Calculated properties

DFT-r2SCAN gives La2Al2Ge in Cmcm, #63 (remark: metallic, and in good metals electrons carry most of the heat) a B/G of 1.47, a longitudinal sound velocity v_L of 4.96 km/s, a transverse sound velocity of 2.97 km/s, an average elastic wave velocity v_m of 3.28 km/s, a Debye temperature (Θ_D) of 330 K and a κ_L,min of 0.69 W/m-K.

DFT-r2SCAN gives InGaBi2 in P3m1 a theoretical band gap E_g of 0.00 eV.

PET-MAD-S 1.6 (machine-learned potential) predicts that ordered Zr0.5Ti0.5Pt5P in I4/mmm, #139 has a volume per atom of 15.6 Å3/atom.

r2SCAN+rVV10 predicts that amorphous Ge0.16Sb0.2Se0.64 (remark: a learned potential made the glass; this method failed its lab check; its conductivities tend to be low) has a thermal conductivity (Allen-Feldman, 300 K) of 0.148 W/m-K and a thermal diffusivity D at T = 300 K of 0.115 mm²/s.

DFT-r2SCAN gives Cs2BiCu3F12 in R-3m, #166 a Cu spin moment magnitude (with SOC) of 0.96 μ_B and a net spin moment with SOC of 3.99 μB per formula unit.

r2SCAN+rVV10 predicts that Rb3HgNp3S8 in C2/m, #12 has a Hg 5d projected DOS at the Fermi level (states/eV per Hg atom) of 0.010, a Np 6d projected DOS at the Fermi level (states/eV per Np atom) of 0.062, a Np 5f projected DOS at the Fermi level (states/eV per Np atom) of 1.24 and a S 3p projected DOS at the Fermi level (states/eV per S atom) of 0.062.

EAM (force field) predicts that TaTiMo3 in I4mm, #107 has a bulk modulus of 210 GPa.

r2SCAN+D3(BJ) gives C28H26Sn2 in P-1, #2 a volume per atom of 10.3 Å3/atom.